First-principles data

Crystal, Space group, Method, Result
Cs2Ag2TiTe4, P42/mcm, r2SCAN, unit cell volume (Z = 2) 657.0 Å³; volume per atom 36.50 Å³
SiB6, "Pm-3m, No. 221", r2SCAN, cell volume V (7 atoms) 70.42 Å³
LaMgNSe, P3m1, r2SCAN, volume of the unit cell (4 atoms) 87.36 Å³
Ca2TaNbN4, P2/m, r2SCAN, unit cell volume (8 atoms) 96.48 Å³; volume per atom 12.06 Å³